Q: What does DFT-r2SCAN give for Li2Cd3(SeO3)4 in P-1, #2?
A: The unit cell volume is 619.5 Å³, the number of formula units Z is 2 and the volume per atom is 14.75 Å³.

Task: estimate the DFT-r2SCAN result for SrY2S3 in P-3m1, #164.
Answer: unit cell volume 137.4 Å³ and number of atoms in the cell 6

Task: estimate the PET-OMat-S (machine-learned potential) result for CdSnSb2 in R3m, #160.
Answer: cell volume V (hexagonal axes) 437.4 Å³, number of formula units Z 3 and volume per atom 36.45 Å³

Q: What does rev-vdW-DF2 give for Ga2TeSe in P3m1, #156?
A: The conventional cell volume is 443.9 Å³, the number of formula units Z is 4 and the volume per atom is 27.75 Å³.

Q: What does rVV10 give for SnI2 (tin diiodide) in P3m1, #156?
A: The unit-cell volume (Z = 3) is 372.0 Å³.

Q: What does DFT-PBEsol give for AlIn2GaAs4 in P-42m?
A: The volume of the conventional unit cell (8 atoms) is 202.9 Å³.

Q: What does rev-vdW-DF2 give for FeSe in P4/nmm (remark: doubtful)?
A: The unit-cell volume (4 atoms) is 72.57 Å³.

Task: estimate the r²SCAN+U result for TiO2 (titania) in P-31m, #162.
Answer: unit cell volume (Z = 3) 92.07 Å³